DFT results

r2SCAN+rVV10 gives LiInGe2Se4 in C2/m a cell volume (Z = 2) of 354.1 Å³.
r2SCAN meta-GGA predicts that calcium magnesium selenide (Ca2MgSe3) in Immm has a volume of the unit cell of 292.1 Å³ and a number of formula units Z of 2.
PET-OMat-S+D3(BJ) (machine-learned potential) gives GaPSiTe in P3m1 a cell volume V of 93.73 Å³, a number of formula units Z of 1 and a volume per atom of 23.43 Å³.
GFN1-xTB (tight binding) predicts that Si5C4Ge in P1 has a unit cell volume of 133.3 Å³, a number of formula units Z of 1 and a volume per atom of 13.33 Å³.
HSE06 hybrid DFT predicts that ZnGa2Te2Se2 in C2 has a cell volume V of 389.1 Å³ and a number of atoms in the cell of 14.
revPBE gives TiFe in Pm-3m a volume of the unit cell of 26.24 Å³ and a number of formula units Z of 1.
PET-OMat-S (machine-learned potential) gives lithium lead titanium hydride (LiPbTiH6) in F-43m a cell volume (36 atoms) of 419.8 Å³.
r2SCAN+rVV10 gives NdMnSi2 in Cmcm a cell volume of 293.1 Å³ and a number of atoms in the cell of 16.